DFT results

DFT-HSE06 gives ordered Ba0.5Sr0.5Te in R-3m ([11-20] axis strained by +3%, remaining dimensions unchanged) a min. optical phonon freq. at Γ (imag. as negative) of 70.44 1/cm. DFT-PBEsol predicts that MgCd2S3 in Immm (shear strain of +4.5% between the [010] and [001] directions) has a min. optical phonon freq. at Γ (imag. as negative) of 78.78 1/cm, a lattice thermal conductivity (κxx + κyy + κzz)/3 at 300 K of 2.666 W/m·K and a Tr(κL)/3 at 300 K with zero isotopic mass variance of 2.676 W/m·K. DFT-PBEsol predicts that Cu3TaS3Te in R3m (shear strain of +3.38% between the [0001] and [1-100] directions) has a min. optical phonon freq. at Γ (imag. as negative) of 79.13 1/cm. DFT-r2SCAN predicts that Re3Si4 in I4/mmm (lattice fixed to that of Mn3Si4) has a min. optical phonon freq. at Γ (imag. as negative) of 114.2 1/cm. DFT-HSE06 gives LiIrS2 in P-3m1 a min. optical phonon freq. at Γ (imag. as negative) of 155.9 1/cm. MACE-MPA-0 (machine-learned potential) gives ZrRuNiGa in F-43m a min. optical phonon freq. at Γ (imag. as negative) of 154.4 1/cm. DFT-PBEsol gives Sr2ZrTiO6 in C2/m (+1.6% biaxial strain in the (001) plane, other dimensions held) a min. optical phonon freq. at Γ (imag. as negative) of 45.71 1/cm, an orientationally averaged electronic relative permittivity εr,∞ of 5.388 and a directionally averaged long-wavelength refractive index of 2.321. PET-OMat-S (machine-learned potential) gives B2NP in P-4m2 a min. optical phonon freq. at Γ (imag. as negative) of 402.5 1/cm, a lattice thermal conductivity (κxx + κyy + κzz)/3 at 300 K of 94.50 W/m·K, a lattice thermal conductivity κ⊥ (normal to c) at 300 K of 98.90 W/m·K, a lattice thermal conductivity parallel to c (300 K) of 85.69 W/m·K and a Tr(κL)/3 at 300 K with zero isotopic mass variance of 99.54 W/m·K.